{"compound": "ZrWAlC", "space_group": "P63mc", "method": "MACE-MPA-0 (machine-learned potential)", "unit cell volume [Å³]": 119.0, "number of formula units Z": 2}
{"compound": "CmPS3", "space_group": "P21/c", "method": "r2SCAN+rVV10", "cell volume V [Å³]": 836.0, "number of atoms in the cell": 40}
{"compound": "Ba2V3O9", "space_group": "P21", "method": "DFT (PBEsol)", "cell volume V [Å³]": 410.0, "number of atoms in the cell": 28}
{"compound": "discandium carbide (Sc2C)", "space_group": "P-3m1", "method": "r2SCAN+D3(BJ)-ATM", "unit cell volume [Å³]": 53.39, "number of atoms in the cell": 3}
{"compound": "Cr2Tl", "space_group": "I4/mmm", "method": "r2SCAN meta-GGA", "unit cell volume [Å³]": 89.37, "number of formula units Z": 2}
{"compound": "Rb4K2AsBi", "space_group": "P3m1", "method": "MACE-MPA-0 (machine-learned potential)", "unit cell volume [Å³]": 372.3, "number of formula units Z": 1}
{"compound": "europium thiosilicate (Eu2SiS4)", "space_group": "P21/m", "method": "PBE+U", "unit cell volume [Å³]": 343.8, "number of atoms in the cell": 14}
{"compound": "vanadium monoxide (VO)", "space_group": "C2/m", "method": "r2SCAN+U", "unit cell volume [Å³]": 120.1, "number of formula units Z": 6, "volume per atom [Å³]": 10.01}
{"compound": "Fr2ThI4Br2", "space_group": "I4/mmm", "method": "r2SCAN+rVV10", "unit-cell volume (Z = 2) [Å³]": 812.3, "volume per atom [Å³]": 45.13}
{"compound": "BiSbO3", "space_group": "Imma", "method": "DFT (PBE)", "unit cell volume (Z = 8) [Å³]": 764.8}
{"compound": "RuNiZn2", "space_group": "P4/mmm", "method": "BLYP", "unit cell volume [Å³]": 54.77, "number of atoms in the cell": 4}
{"compound": "ZnCd2Al2Se6", "space_group": "P1", "method": "DFT (PBEsol)", "unit cell volume (Z = 1) [Å³]": 283.0}
{"compound": "ZnGa2SiO6", "space_group": "I4/m", "method": "MACE-MPA-0 (machine-learned potential)", "volume of the unit cell [Å³]": 212.6, "number of formula units Z": 2}
{"compound": "WFe2Zn", "space_group": "P4/mmm", "method": "PET-OMat-S (machine-learned potential)", "remark": "doubtful: it relaxed to a cell whose proportions differ from the given one's by over 8%", "conventional cell volume (Z = 1) [Å³]": 52.84}
{"compound": "Zn3Ag", "space_group": "Cmmm", "method": "HSE06 hybrid DFT", "cell volume V [Å³]": 124.0, "number of atoms in the cell": 8, "volume per atom [Å³]": 15.50}
{"compound": "Rb2TiTeSe2", "space_group": "Cmcm", "method": "r2SCAN+rVV10", "unit cell volume [Å³]": 792.2, "number of atoms in the cell": 24}
{"compound": "HgBe3O4", "space_group": "Cm", "method": "r2SCAN+rVV10", "unit-cell volume (160 atoms) [Å³]": 1525}
{"compound": "CuZnO2", "space_group": "P4mm", "method": "r2SCAN+rVV10", "conventional cell volume [Å³]": 45.63, "number of atoms in the cell": 4}
{"compound": "In2GaAl3N6", "space_group": "Cm", "method": "MACE-MPA-0+D3(BJ) (machine-learned potential)", "unit cell volume (Z = 2) [Å³]": 291.1, "volume per atom [Å³]": 12.13}
{"compound": "LuAm2TaO6", "space_group": "P21/c", "method": "r2SCAN meta-GGA", "volume of the conventional unit cell [Å³]": 274.0, "number of formula units Z": 2, "volume per atom [Å³]": 13.70}
{"compound": "fluorite CdF2", "space_group": "Fm-3m", "method": "PBEsol+D3", "conventional cell volume (Z = 4) [Å³]": 155.3}
{"compound": "Sr2LaBiO6", "space_group": "R-3", "method": "HSE06 hybrid DFT", "unit-cell volume (hexagonal axes, 30 atoms) [Å³]": 480.6}
{"compound": "Pb2IrBiO6", "space_group": "R-3", "method": "r2SCAN meta-GGA", "conventional cell volume (hexagonal axes) [Å³]": 434.4, "number of formula units Z": 3}
{"compound": "Cd2MgSeTe2", "space_group": "Imm2", "method": "r2SCAN+D4+SOC", "cell volume (12 atoms) [Å³]": 382.7, "volume per atom [Å³]": 31.89}